Task: estimate the optPBE-vdW result for TiZnPt10P2 in I4/mmm.
Answer: unit cell volume (28 atoms) 438.2 Å³

Task: estimate the MACE-MPA-0 (machine-learned potential) result for InAl2F9 in P4/mmm.
Answer: unit cell volume (12 atoms) 174.6 Å³

Q: What does rev-vdW-DF2 give for HfSeTe in P2/m?
A: The unit cell volume is 165.3 Å³, the number of atoms in the cell is 6 and the volume per atom is 27.55 Å³.

Task: estimate the r2SCAN meta-GGA result for Sc4InN5 in R-3m.
Answer: unit cell volume (hexagonal axes, 30 atoms) 351.4 Å³ and volume per atom 11.71 Å³

Q: What does r2SCAN+rVV10 give for Sr3Ir4Sn4 in I-43m?
A: The unit cell volume is 528.0 Å³, the number of formula units Z is 2 and the volume per atom is 24.00 Å³.

Q: What does MACE-MPA-0 (machine-learned potential) give for Rb2Ag8Te3Se3 in Pmm2?
A: The unit cell volume is 439.6 Å³ and the number of formula units Z is 1.

Q: What does vdW-DF-cx give for LaTi2PdAu in I4mm?
A: The unit cell volume (Z = 2) is 210.1 Å³ and the volume per atom is 21.01 Å³.

Task: estimate the MACE-MPA-0+D3(BJ) (machine-learned potential) result for Ga5AlSbAs5 in P2.
Answer: unit cell volume 284.2 Å³ and number of formula units Z 1

Task: estimate the DFT (PBE) result for In2Ge2O7 in Fd-3m.
Answer: unit cell volume (Z = 8) 962.6 Å³ and volume per atom 10.94 Å³

Q: What does DFT (PBEsol) give for cubic Pb2CoWO6?
A: The unit cell volume is 495.2 Å³, the number of atoms in the cell is 40 and the volume per atom is 12.38 Å³.

Task: estimate the PET-OMat-S (machine-learned potential) result for IrPdNi2Si2Ge2 in Pm.
Answer: unit cell volume 114.7 Å³, number of formula units Z 1 and volume per atom 14.34 Å³

Q: What does r2SCAN+rVV10 give for V2OF2 in P-3m1?
A: The unit cell volume (Z = 1) is 54.65 Å³.